Simulation summary

EuNiIn2 (space group Cmcm) was studied in PBE, where its unit-cell volume (Z = 4) equals 361.1 Å³ and its volume per atom equals 22.57 Å³.